[r²SCAN+U shifted to the HSE06 gap] MgMn12O24Zn6 in P1: calculated onset above band gap = 0.41 eV, onset of direct absorption at 10 per μm = 3.22 eV, direct absorption at 589 nm = 0.00 per μm, efficiency of an ideal solar cell 0.5 μm thick by direct absorption = 9.3 %
[r2SCAN] CuNbS3 in Cmcm: nearest neighbours (Cu–S) = 2.22 Å, nearest neighbours (Nb–S) = 2.55 Å
[BEEF-vdW] BiBrCa4STe in I-4m2: shear modulus (Hill average) = 22.38 GPa, Young's modulus (Hill average) = 55.13 GPa, highest zone-centre vibration of the computed cell = 204.2 cm⁻¹, energy of mixing from Ca4BiTe2Br and Ca4BiS2Br in the I4/mmm structure = 1.085 meV/atom, Poisson's ratio (Hill average) = 0.232, longitudinal speed of sound in a polycrystal = 3.963 km/s
[r2SCAN] AlC2HgNb4 in P-6m2: volume = 15.2 Å³ per atom
[r2SCAN] Ca2Li3 in Fdd2: shear modulus = 8 GPa, Young's modulus = 20 GPa
[PBEsol + spin-orbit coupling] Pt3Sn4 in R-3m: root mean square Fermi speed = 0.86 ×10⁶ m/s, coupling weighted logarithmic mean phonon energy = 8.2 meV, coupling weighted root mean square phonon energy = 11 meV, lambda times mean square phonon energy = 55 meV², phonon energy below which half of lambda lies = 7.5 meV, highest phonon energy = 24 meV
[DD-RSH-CAM] ordered Ge0.25Si0.75O2 in P3221, Al substituting for Ge (remark: further charges may be stable): transition level above valence band (0/-1) = 3.49 eV, transition level below conduction band (0/-1) = 6.48 eV
[r²SCAN+rVV10] CsCl-type AlCo, (110) surface plane: surface energy = 2.64 J/m²